DFT results

Crystal	Space group	System	Theory	Remark	Surface energy σ [J m⁻²]
D8m Si3W5 (321) surface	-	-	DFT-r2SCAN	-	2.6
rhombohedral KLaO6VW (11-20) surface	R-3	-	DFT-r2SCAN	-	1.3
CrPd4	I4/m	(110) surface, 12.9 Å film	DFT-HSE06	not the ground state; doubtful: it includes the strain energy of another functional's geometry	1.5
orthorhombic GeMn5Si2 (110) surface	Cmcm	-	DFT-r2SCAN	-	1.7
orthorhombic O4SnTi (411) surface	Pbca	-	DFT-r2SCAN	-	1.2
Gd3Ta12SbO36	Cm	(100) surface	DFT-r2SCAN	-	1.1
ScHfSi2	Amm2	(111) surface	DFT-r2SCAN	-	1.5
monoclinic As14Ga10GeZn3 (10-1) surface	C2	-	DFT-r2SCAN	-	0.7
monoclinic Ag3CsTe3 (201) surface	C2/m	-	DFT-r2SCAN	-	0.2
trigonal BaSn2SrZn2 (11-20) surface	P-3m1	9.2 Å slab	PET-OMAD-S (machine-learned potential)	-	0.7
monoclinic CoMnNi2Pt2 (001) surface	P2/m	12.7 Å slab	DFT-r2SCAN	-	1.4
tetragonal AgCuGaInTe4 (100) surface	I-4	-	DFT-r2SCAN	-	0.6
AlMo3Si2ON8H3	Cm	(001) surface	r2SCAN+D4	may be polar	0.3
monoclinic O6ReTa (001) surface	P21	-	r2SCAN+rVV10	-	0.5
orthorhombic GaIr2Ni5 (110) surface	Fmmm	10.4 Å slab	HSE12s	doubtful: it includes the strain energy of another functional's geometry	1.9
rhombohedral Sn4Ti6Y (10-11) surface	R-3m	4.8 Å slab	DFT-r2SCAN	-	1.5